Y₄BiPSe₂ (space group P2/m, No. 10) by r²SCAN+rVV10 → hull distance 63 meV per atom, E_coh 5.39 eV atom⁻¹, DOS at the Fermi level 0.38 per eV per atom, γ_bare 7.20 mJ/(mol K²), mass density 6.18 g/cm3, formation energy with SOC -1.772 eV atom⁻¹
Hf2PdSb3 (space group P-4m2) by DFT-r2SCAN → hull distance 91 meV per atom, E_coh 4.61 eV atom⁻¹, DOS at the Fermi level 0.45 per eV per atom, γ_bare 6.42 mJ/(mol K²), mass density 10.38 g/cm3, formation energy with SOC -0.536 eV atom⁻¹
Cu₅Al₂Si (space group Pbam, No. 55) by DFT-r2SCAN → hull distance 77 meV per atom, E_coh 4.03 eV atom⁻¹, DOS at the Fermi level 0.28 per eV per atom, γ_bare 5.28 mJ/(mol K²), mass density 6.74 g/cm3
Rb6MnP4 (space group P63mc) by r²SCAN+rVV10 → hull distance 132 meV per atom, E_coh 2.43 eV atom⁻¹, DOS at the Fermi level 0.85 per eV per atom, γ_bare 22.0 mJ/(mol K²), mass density 3.10 g/cm3
Ta₄Nb₃Au (space group Pmmm, No. 47) by DFT-r2SCAN → hull distance 42 meV per atom, E_coh 6.86 eV atom⁻¹, DOS at the Fermi level 0.85 per eV per atom, γ_bare 16.08 mJ/(mol K²), mass density 13.97 g/cm3, formation energy with SOC -0.053 eV atom⁻¹
high-temperature clinoenstatite (magnesium metasilicate) (MgSiO3) by r²SCAN, harmonic, at constant volume → isochoric heat capacity at 298 K from r2SCAN harmonic lattice dynamics 80.5 J/(mol K) [experimental value: MgSiO3 (orthorhombic enstatite, Pbca): heat capacity 82.1 J/(mol K) (300 K)]
AgZn2InTe4 (space group I-42m) by a learned potential, harmonic, on a structure that the potential relaxed and DFT didn't → upper-to-lower edge frequency ratio of the lowest phonon band gap (machine-learning potential, 1 if no gap) 1.08, vibrational zero-point energy calculated with a machine learning force field 21.9 meV per atom, vibrational entropy at 298 K from a machine-learning potential 348.8 J/(mol K)
amorphous Ta54Nb36Si10 oxide by r²SCAN+rVV10 (remark: a learned potential made the glass) → S_vib(300 K) 2.36 k_B per atom, zero-point energy 74.7 meV per atom
ScHf₂NbC₄ (space group P2/m, No. 10) by DFT-r2SCAN → hull distance 19 meV per atom, E_coh 7.60 eV atom⁻¹, DOS at the Fermi level 0.13 per eV per atom, γ_bare 2.56 mJ/(mol K²), mass density 9.31 g/cm3, formation energy with SOC -0.898 eV atom⁻¹
Zr₂Ni₄ZnAl (space group P3̄m1, No. 164) by PBEsol+DMFT → Sommerfeld coefficient γ 14.248 mJ/(mol K²)
ErSi2 (space group P6/mmm) by DFT-r2SCAN → hull distance 110 meV per atom, DOS at the Fermi level 0.60 per eV per atom, γ_bare 4.26 mJ/(mol K²), mass density 6.69 g/cm3 [experimental value: density 7.257 g/cm³ (X-ray)]
ScCo6Sn6 (space group P6/mmm) by DFT-r2SCAN → hull distance 90 meV per atom, E_coh 4.02 eV atom⁻¹, DOS at the Fermi level 0.58 per eV per atom, γ_bare 17.7 mJ/(mol K²), mass density 8.70 g/cm3, formation energy with SOC -0.020 eV atom⁻¹
Pt₅Ge (space group P1̄, No. 2) by DFT-r2SCAN → hull distance 75 meV per atom, E_coh 5.52 eV atom⁻¹, DOS at the Fermi level 0.78 per eV per atom, γ_bare 10.98 mJ/(mol K²), mass density 18.82 g/cm3, formation energy with SOC -0.112 eV atom⁻¹
LaCo₂F₇ (space group P2₁, No. 4) by PET-OMat, harmonic, on a structure that the potential relaxed and DFT didn't → upper-to-lower edge frequency ratio of the lowest phonon band gap (machine-learning potential, 1 if no gap) 1, vibrational zero-point energy calculated with a machine learning force field 44.0 meV per atom, vibrational entropy at 298 K from a machine-learning potential 263 J/(mol K)
NbPt2 (space group I4/mmm) by PBEsol+DMFT → Sommerfeld coefficient γ 3.834 mJ/(mol K²)
Ti4Co2Al5Ga (space group I4/mmm) by PBEsol+DMFT → Sommerfeld coefficient γ 32.35 mJ/(mol K²)